- LiMn3I8 [R-3m]: Boltzmann equation in r2SCAN+rVV10 (remark: without scattering by electrons or spins; metallic, and in good metals electrons carry most of the heat; the lattice part leaves out scattering by electrons, so may be too high) max-to-min anisotropy ratio of the phonon thermal conductivity at 300 K from r²SCAN BTE calculations 3.33, lowest directional κ$_{L}$ at 300 K (r2SCAN, phonon BTE) 0.47 W/m·K, direction-averaged lattice contribution to the thermal conductivity at 300 K from Boltzmann transport theory at the r2SCAN level 1.20 W/m·K
- orthorhombic AuNSc$_{3}$ [Imma]: Boltzmann equation in r2SCAN (remark: without scattering by electrons; metallic, and in good metals electrons carry most of the heat; the lattice part leaves out scattering by electrons, so may be too high) max-to-min anisotropy ratio of the phonon thermal conductivity at 300 K from r²SCAN BTE calculations 1.10, lowest directional κ$_{L}$ at 300 K (r2SCAN, phonon BTE) 4.78 W/m·K, direction-averaged lattice contribution to the thermal conductivity at 300 K from Boltzmann transport theory at the r2SCAN level 5.08 W/m·K, average lattice thermal conductivity at 300 K for a grain size of 20 nm (r2SCAN) 2.81 W/m·K
- trigonal LaMnO$_{6}$Sb [P312]: Boltzmann equation in r2SCAN (remark: without scattering by spins) max-to-min anisotropy ratio of the phonon thermal conductivity at 300 K from r²SCAN BTE calculations 1.28, lowest directional κ$_{L}$ at 300 K (r2SCAN, phonon BTE) 7.04 W/m·K, Tr(κ$_{L}$)/3 (r2SCAN, T = 300 K) 8.34 W/m·K
- orthorhombic O$_{6}$Pd$_{3}$Sr [Cmmm]: Boltzmann equation in r2SCAN (remark: without scattering by electrons) max-to-min anisotropy ratio of the phonon thermal conductivity at 300 K from r²SCAN BTE calculations 1.10, lowest directional κ$_{L}$ at 300 K (r2SCAN, phonon BTE) 33.54 W/m·K, direction-averaged lattice contribution to the thermal conductivity at 300 K from Boltzmann transport theory at the r2SCAN level 35.33 W/m·K